Computed values

We ran AM05 on cubic MoTe$_{2}$ (molybdenum ditelluride) (space group Pa$\bar{3}$) and found that its unit cell volume (Z = 4) is 294.1 Å³ and its volume per atom is 24.51 Å³.
When ZrSnS4 (space group P-3m1) is calculated with PBE+D3(BJ), the unit cell volume (Z = 1) is 132.7 Å³.